| compound | space group | system | observed | functional | remark | result |
|---|---|---|---|---|---|---|
| Ni2YB2C | I4/mmm, tetragonal | biaxially strained by -2.4% in the (100) plane | unstrained Ni2YB2C (I4/mmm): Sommerfeld coefficient = 19.02 mJ/(mol K²) (single crystal, normal state, heat capacity) | PBEsol+DMFT | - | electronic heat capacity coefficient γ 6.204 mJ/(mol K²) |
| amorphous Ni50Ti28B22 | - | - | - | r2SCAN | a learned potential made the glass | vibrational entropy at 300 K 2.98 k_B per atom; zero-point energy 50.2 meV/atom |
| AlCa2Ba | P4/mmm, tetragonal | - | - | r2SCAN | - | energy above hull 85 meV/atom; cohesive energy 2.52 eV/atom; states at Fermi level 0.67 per eV per atom; unenhanced Sommerfeld coefficient 6.36 mJ/(mol K²); density 2.63 g/cm³ |
| Sn3In4O12 | P1, triclinic | - | - | r2SCAN | - | vibrational entropy (50 K) 27 J/(mol K); vibrational entropy (100 K) 97 J/(mol K); vibrational entropy (200 K) 249 J/(mol K); vibrational entropy (298 K) 382 J/(mol K); vibrational entropy (600 K) 669 J/(mol K); vibrational entropy (1000 K) 899 J/(mol K) |
| HfPr3As2F7 | P-3, trigonal | - | - | a learned potential, harmonic, on a structure that the potential relaxed and DFT didn't | - | ratio of the lowest phonon gap's upper edge to its lower (1 if there is no gap) by a learned potential 1; zero-point energy by a learned potential 41.1 meV per atom; vibrational entropy at 298 K by a learned potential 372 J/(mol K) |
| InNi6Lu13 | R-3m, rhombohedral | - | - | r2SCAN | - | energy above hull 9 meV/atom; cohesive energy 4.69 eV/atom; states at Fermi level 0.93 per eV per atom; unenhanced Sommerfeld coefficient 44.0 mJ/(mol K²); density 10.35 g/cm³ |
| Sc6NiRu2Ir3 | C2/m | - | - | PBEsol+DMFT | - | electronic heat capacity coefficient γ 8.41 mJ/(mol K²) |
| non-crystalline Hf19.3Ba9.3Si7Zr3.1O47.8N13.5 | - | - | - | r2SCAN+rVV10 | a learned potential made the glass | vibrational entropy at 300 K 2.61 k_B per atom; zero-point energy 69.3 meV/atom |
| K3VO8 | I-42m, tetragonal | - | - | r2SCAN | - | isochoric heat capacity (50 K) 60 J/(mol K); isochoric heat capacity (100 K) 125 J/(mol K); isochoric heat capacity (200 K) 198 J/(mol K); isochoric heat capacity (298 K) 234 J/(mol K); isochoric heat capacity (600 K) 277 J/(mol K); isochoric heat capacity (1000 K) 290 J/(mol K) |
| Sr3ScIn4 | P4/mmm | - | - | r2SCAN | - | energy above hull 45 meV/atom; cohesive energy 2.89 eV/atom; states at Fermi level 0.56 per eV per atom; unenhanced Sommerfeld coefficient 10.56 mJ/(mol K²); density 5.28 g/cm³ |
| α-cristobalite SiO2 | P41212 | - | heat capacity = 10.56 cal/(mol K) (cristobalite (low-temperature form), 298 K) | r2SCAN | - | isochoric heat capacity (50 K) 6.6 J/(mol K); isochoric heat capacity (100 K) 15.9 J/(mol K); isochoric heat capacity (200 K) 32.7 J/(mol K); isochoric heat capacity (298 K) 44.1 J/(mol K); isochoric heat capacity (600 K) 62.1 J/(mol K); isochoric heat capacity (1000 K) 69.6 J/(mol K) |
| Ni3Co4 | P6_3/m, hexagonal | (0001) surface, 5.9 Å thick layer | - | PBEsol+DMFT | - | electronic heat capacity coefficient γ 191.17 mJ/(mol K²) |